[PET-MAD-S 1.6+D3(BJ) (machine-learned potential)] triclinic MgSb2F12 (P-1): unit cell volume = 193.7 Å³, number of formula units Z = 1
[r²SCAN] monoclinic YTaO4 (P21/c): volume of the unit cell (24 atoms) = 297.8 Å³
[SCAN+rVV10] rhombohedral KNaF2 (R-3m): unit cell volume (hexagonal axes) = 265.5 Å³, number of formula units Z = 3
[r²SCAN] tetragonal BaCu2Zn9 (I41/amd): unit cell volume = 771.4 Å³, number of atoms in the cell = 48
[r²SCAN] orthorhombic PrPt (Pnma): cell volume = 197.0 Å³, number of atoms in the cell = 8, volume per atom = 24.63 Å³
[r²SCAN] monoclinic Na4CuO3 (Cc): unit cell volume (Z = 4) = 460.2 Å³, volume per atom = 14.38 Å³
[GGA-PBEsol] tetragonal Pd12CoSn3 (P4/mmm): cell volume V (Z = 1) = 243.5 Å³
[r²SCAN+D3(BJ)] monoclinic Cu2CdSnTeS3 (Cm): unit cell volume = 365.3 Å³, number of formula units Z = 2, volume per atom = 22.83 Å³